DFT results

TiN(100) [Fm3̄m] grown on CsPbF₃(100) [Pm3̄m] / r2SCAN+rVV10 / shortest distance across: 2.10 Å
MgPd(100) [Pm3̄m] grown on Bi₁₂SiO₂₀(100) [I23] / r2SCAN+rVV10 / shortest distance across: 1.95 Å / interface dipole: -0.85 eV
YSi(111) [Cmcm] grown on PbTe(100) [Fm3̄m] / r2SCAN+rVV10 / shortest distance across: 2.82 Å
Al(100) [Fm3̄m] grown on HfO₂(001) [P4₂/nmc] / r2SCAN+rVV10 / shortest distance across: 1.82 Å / interface dipole: 0.241 eV